Task: estimate the r2SCAN meta-GGA result for CsNi(CN)2Cl (space group I4/mmm).
Answer: Cs-projected ⟨ωph⟩ 46 cm^-1, Ni-projected ⟨ωph⟩ 229 cm^-1, C-projected ⟨ωph⟩ 717 cm^-1, N-projected ⟨ωph⟩ 576 cm^-1 and Cl-projected ⟨ωph⟩ 135 cm^-1